Simulation summary

When thiospinel magnesium thiochromite is calculated with r2SCAN, the unit cell volume is 1054 Å³ and the number of atoms in the cell is 56.

We ran optB88-vdW on Cs2TlAgBr6 (Fm-3m) and found that its unit cell volume is 1392 Å³ and its number of atoms in the cell is 40.

We ran r²SCAN+rVV10 on Ga2Zn6Sb4Te5 (P2_1) and found that its unit cell volume is 988.0 Å³ and its number of atoms in the cell is 34.

We ran r2SCAN on RbVF3 (P63/mmc) and found that its unit cell volume (Z = 2) is 162.3 Å³ and its volume per atom is 16.23 Å³.

When Mg4VN4 (P-1) is calculated with r²SCAN+rVV10, the unit cell volume (Z = 2) is 205.7 Å³.

When CoPtO2 delafossite is calculated with PBE, the unit cell volume (hexagonal axes) is 127.0 Å³ and the number of atoms in the cell is 12.

When Pb2RuNaO6 (P2_1/c) is calculated with PBEsol (remark: doubtful), the unit cell volume (20 atoms) is 260.7 Å³.

When PbCu2BeSe4 (Aem2) is calculated with r2SCAN, the unit cell volume is 718.2 Å³ and the number of atoms in the cell is 32.

We ran r²SCAN-L on MoNbSiGe3 (Amm2) and found that its unit cell volume is 185.1 Å³, its number of formula units Z is 2 and its volume per atom is 15.42 Å³.

When GaInPAs (P3m1) is calculated with PBE, the unit cell volume is 100.5 Å³ and the number of formula units Z is 1.

We ran r²SCAN+rVV10 on VCu2RbS4 (Ama2) and found that its unit cell volume (Z = 4) is 708.5 Å³.

When InFe6Ge (P4/mmm) is calculated with PBEsol, the unit cell volume is 98.86 Å³ and the number of atoms in the cell is 8.